Computed values

Br₈Gd₄H₃K [P2₁/m] was studied in r²SCAN (remark: the magnetic order is undecided), where its total spin moment per formula unit equals 0.00 μB.

Ti4RuB2As [I4/mcm] was studied in r²SCAN, where its total spin moment per formula unit equals 0.00 μB.

CIn₂Sc₆ [Fm-3m] was studied in r²SCAN, where its total spin moment per formula unit equals 1.36 μB.

Within r²SCAN, ScMnGa5 [P4/mmm] is found to have a total spin moment per formula unit of 0.00 μB.